Ba2S3 (I41md), holes
functional: HSE06+SOC
thermopower S with 1e+18 carriers/cm³ at 300 K: 634 uV/K
thermopower S with 1e+19 carriers/cm³ at 300 K: 436 uV/K
thermopower S with 1e+20 carriers/cm³ at 300 K: 238 uV/K
thermopower S with 1e+21 carriers/cm³ at 300 K: 59 uV/K

InAsS3 (Cmc21, #36), n-type carriers
functional: r²SCAN+SOC
remark: The undoped crystal's own electrons and holes change the coefficient by 10 μV/K or more up to 10¹⁸ per cm³ at 900 K, and the second set's often at heavier doping and lower temperature too. Those values hang on the gap, and on giving electrons and holes the same relaxation time. r2SCAN usually makes a gap too narrow. HSE06 gives these bands a gap of 1.48 eV
thermopower S with 1e+18 carriers/cm³ at 300 K: -452 uV/K
thermopower S with 1e+19 carriers/cm³ at 300 K: -259 uV/K
thermopower S with 1e+20 carriers/cm³ at 300 K: -102 uV/K
thermopower S with 1e+21 carriers/cm³ at 300 K: -35 uV/K

calcium indium sulfide (CaIn2S4) (Cccm, #66), hole transport
functional: r²SCAN+SOC
thermopower S with 1e+18 carriers/cm³ at 300 K: 582 uV/K
thermopower S with 1e+19 carriers/cm³ at 300 K: 386 uV/K
thermopower S with 1e+20 carriers/cm³ at 300 K: 204 uV/K
thermopower S with 1e+21 carriers/cm³ at 300 K: 60 uV/K

LaInSe2 (Amm2, #38), n-type carriers
functional: r²SCAN+SOC
remark: The undoped crystal's own electrons and holes change the coefficient by 10 μV/K or more up to 10¹⁸ per cm³ at 300 K, up to 10¹⁹ at 600 K and up to 10²⁰ at 900 K, and the second set's often at heavier doping and lower temperature too. Those values, of which some even have their sign reversed, hang on the gap, and on giving electrons and holes the same relaxation time. r2SCAN usually makes a gap too narrow. HSE06 gives these bands a gap of 0.32 eV
thermopower S with 1e+18 carriers/cm³ at 300 K: -315 uV/K
thermopower S with 1e+19 carriers/cm³ at 300 K: -330 uV/K
thermopower S with 1e+20 carriers/cm³ at 300 K: -151 uV/K
thermopower S with 1e+21 carriers/cm³ at 300 K: -31 uV/K

Ca3SbAs (Pmmn, #59), hole transport
functional: HSE06+SOC
thermopower S with 1e+18 carriers/cm³ at 300 K: 437 uV/K
thermopower S with 1e+19 carriers/cm³ at 300 K: 246 uV/K
thermopower S with 1e+20 carriers/cm³ at 300 K: 94 uV/K

BaMg2Al2N4 (Cm, #8), hole transport
functional: r²SCAN+SOC
thermopower S with 1e+18 carriers/cm³ at 300 K: 605 uV/K
thermopower S with 1e+19 carriers/cm³ at 300 K: 408 uV/K
thermopower S with 1e+20 carriers/cm³ at 300 K: 219 uV/K
thermopower S with 1e+21 carriers/cm³ at 300 K: 86 uV/K

In4B6O15 (R3, #146), n-type carriers
functional: HSE06+SOC
thermopower S with 1e+18 carriers/cm³ at 300 K: -415 uV/K
thermopower S with 1e+19 carriers/cm³ at 300 K: -223 uV/K
thermopower S with 1e+20 carriers/cm³ at 300 K: -75 uV/K

zirconium tungstate (ZrW2O8) (P213, #198), n-type carriers
functional: HSE06+SOC
thermopower S with 1e+18 carriers/cm³ at 300 K: -730 uV/K
thermopower S with 1e+19 carriers/cm³ at 300 K: -531 uV/K
thermopower S with 1e+20 carriers/cm³ at 300 K: -333 uV/K
thermopower S with 1e+21 carriers/cm³ at 300 K: -130 uV/K

Pb3Zr2TiO9 (Cm, #8), hole transport
functional: HSE06+SOC
thermopower S with 1e+18 carriers/cm³ at 300 K: 515 uV/K
thermopower S with 1e+19 carriers/cm³ at 300 K: 318 uV/K
thermopower S with 1e+20 carriers/cm³ at 300 K: 134 uV/K
thermopower S with 1e+21 carriers/cm³ at 300 K: 40 uV/K

BaGa2O4 (Cc), holes
functional: r²SCAN+SOC
remark: The holes are so heavy that they may hop rather than move in bands, which the calculation assumes
thermopower S with 1e+18 carriers/cm³ at 300 K: 752 uV/K
thermopower S with 1e+19 carriers/cm³ at 300 K: 553 uV/K
thermopower S with 1e+20 carriers/cm³ at 300 K: 355 uV/K
thermopower S with 1e+21 carriers/cm³ at 300 K: 162 uV/K

RbPt2S3 (R-3m, #166), hole transport
functional: r²SCAN+SOC
remark: The undoped crystal's own electrons and holes change the coefficient by 10 μV/K or more up to 10¹⁸ per cm³ at 900 K, and the second set's often at heavier doping and lower temperature too. Those values hang on the gap, and on giving electrons and holes the same relaxation time. r2SCAN usually makes a gap too narrow. HSE06 gives these bands a gap of 2.07 eV
thermopower S with 1e+18 carriers/cm³ at 300 K: 699 uV/K
thermopower S with 1e+19 carriers/cm³ at 300 K: 501 uV/K
thermopower S with 1e+20 carriers/cm³ at 300 K: 303 uV/K
thermopower S with 1e+21 carriers/cm³ at 300 K: 106 uV/K

CsCeCuS3 (Cmcm, #63), hole transport
functional: HSE06+SOC
thermopower S with 1e+18 carriers/cm³ at 300 K: 581 uV/K
thermopower S with 1e+19 carriers/cm³ at 300 K: 384 uV/K
thermopower S with 1e+20 carriers/cm³ at 300 K: 193 uV/K
thermopower S with 1e+21 carriers/cm³ at 300 K: 76 uV/K

magnesium hexafluorotitanate (MgTiF6) (R-3, #148), n-type carriers
functional: HSE06+SOC
remark: The electrons are so heavy that they may hop rather than move in bands, which the calculation assumes
thermopower S with 1e+18 carriers/cm³ at 300 K: -904 uV/K
thermopower S with 1e+19 carriers/cm³ at 300 K: -706 uV/K
thermopower S with 1e+20 carriers/cm³ at 300 K: -507 uV/K
thermopower S with 1e+21 carriers/cm³ at 300 K: -308 uV/K

GaAsO4 (C2221), electrons
functional: HSE06+SOC
thermopower S with 1e+18 carriers/cm³ at 300 K: -393 uV/K
thermopower S with 1e+19 carriers/cm³ at 300 K: -203 uV/K
thermopower S with 1e+20 carriers/cm³ at 300 K: -64 uV/K

NbS4 (C2/c, #15), n-type carriers
functional: r²SCAN+SOC
remark: The undoped crystal's own electrons and holes change the coefficient by 10 μV/K or more up to 10¹⁸ per cm³ at 900 K, and the second set's often at heavier doping and lower temperature too. Those values hang on the gap, and on giving electrons and holes the same relaxation time. r2SCAN usually makes a gap too narrow
thermopower S with 1e+18 carriers/cm³ at 300 K: -566 uV/K
thermopower S with 1e+19 carriers/cm³ at 300 K: -370 uV/K
thermopower S with 1e+20 carriers/cm³ at 300 K: -191 uV/K
thermopower S with 1e+21 carriers/cm³ at 300 K: -69 uV/K

Rb3PdF5 (P4/mbm, #127), n-type carriers
functional: HSE06+SOC
remark: The electrons are so heavy that they may hop rather than move in bands, which the calculation assumes
thermopower S with 1e+18 carriers/cm³ at 300 K: -796 uV/K
thermopower S with 1e+19 carriers/cm³ at 300 K: -598 uV/K
thermopower S with 1e+20 carriers/cm³ at 300 K: -399 uV/K
thermopower S with 1e+21 carriers/cm³ at 300 K: -194 uV/K

yttrium bromide (YBr3) (R-3, #148), n-type carriers
functional: r²SCAN+SOC
thermopower S with 1e+18 carriers/cm³ at 300 K: -732 uV/K
thermopower S with 1e+19 carriers/cm³ at 300 K: -533 uV/K
thermopower S with 1e+20 carriers/cm³ at 300 K: -335 uV/K
thermopower S with 1e+21 carriers/cm³ at 300 K: -141 uV/K

TaNiTe5 (Cmcm, #63), n-type carriers
functional: r²SCAN+SOC
remark: The undoped crystal's own electrons and holes change the coefficient by 10 μV/K or more up to 10²⁰ per cm³ at 300 K, up to 10²⁰ at 600 K and up to 10²¹ at 900 K, and the second set's often at heavier doping and lower temperature too. Those values hang on the overlap, and on giving electrons and holes the same relaxation time. r2SCAN can close a real gap. HSE06 gives these bands no gap
thermopower S with 1e+18 carriers/cm³ at 300 K: -1 uV/K
thermopower S with 1e+19 carriers/cm³ at 300 K: -1 uV/K
thermopower S with 1e+20 carriers/cm³ at 300 K: -1 uV/K
thermopower S with 1e+21 carriers/cm³ at 300 K: 1 uV/K

ramsdellite TiO2 (Pnma), electrons
functional: r²SCAN+SOC
thermopower S with 1e+18 carriers/cm³ at 300 K: -697 uV/K
thermopower S with 1e+19 carriers/cm³ at 300 K: -499 uV/K
thermopower S with 1e+20 carriers/cm³ at 300 K: -303 uV/K
thermopower S with 1e+21 carriers/cm³ at 300 K: -125 uV/K

CuInHfS4 (Imma, #74), hole transport
functional: r²SCAN+SOC
remark: The undoped crystal's own electrons and holes change the coefficient by 10 μV/K or more up to 10¹⁸ per cm³ at 600 K and up to 10¹⁹ at 900 K, and the second set's often at heavier doping and lower temperature too. Those values, of which some even have their sign reversed, hang on the gap, and on giving electrons and holes the same relaxation time. r2SCAN usually makes a gap too narrow. HSE06 gives these bands a gap of 1.29 eV
thermopower S with 1e+18 carriers/cm³ at 300 K: 571 uV/K
thermopower S with 1e+19 carriers/cm³ at 300 K: 378 uV/K
thermopower S with 1e+20 carriers/cm³ at 300 K: 214 uV/K
thermopower S with 1e+21 carriers/cm³ at 300 K: 92 uV/K

Bi2Cu2O2TeSe (P4mm, #99), hole transport
functional: r²SCAN+SOC
remark: The undoped crystal's own electrons and holes change the coefficient by 10 μV/K or more up to 10²⁰ per cm³ at 300 K, up to 10²⁰ at 600 K and up to 10²¹ at 900 K, and the second set's often at heavier doping and lower temperature too. Those values, of which some even have their sign reversed, hang on the gap, and on giving electrons and holes the same relaxation time. r2SCAN can close a real gap. HSE06 gives these bands a gap of 0.24 eV
thermopower S with 1e+18 carriers/cm³ at 300 K: 24 uV/K
thermopower S with 1e+19 carriers/cm³ at 300 K: 66 uV/K
thermopower S with 1e+20 carriers/cm³ at 300 K: 206 uV/K
thermopower S with 1e+21 carriers/cm³ at 300 K: 72 uV/K

YSc(AsO4)2 (I-4m2, #119), hole transport
functional: r²SCAN+SOC
thermopower S with 1e+18 carriers/cm³ at 300 K: 708 uV/K
thermopower S with 1e+19 carriers/cm³ at 300 K: 510 uV/K
thermopower S with 1e+20 carriers/cm³ at 300 K: 316 uV/K
thermopower S with 1e+21 carriers/cm³ at 300 K: 155 uV/K

CrVO4-type thallium(III) phosphate, n-type carriers
functional: HSE06+SOC
thermopower S with 1e+18 carriers/cm³ at 300 K: -355 uV/K
thermopower S with 1e+19 carriers/cm³ at 300 K: -170 uV/K
thermopower S with 1e+20 carriers/cm³ at 300 K: -49 uV/K

Zn2InAsO6 (C2/c, #15), hole transport
functional: HSE06+SOC
thermopower S with 1e+18 carriers/cm³ at 300 K: 653 uV/K
thermopower S with 1e+19 carriers/cm³ at 300 K: 457 uV/K
thermopower S with 1e+20 carriers/cm³ at 300 K: 280 uV/K
thermopower S with 1e+21 carriers/cm³ at 300 K: 164 uV/K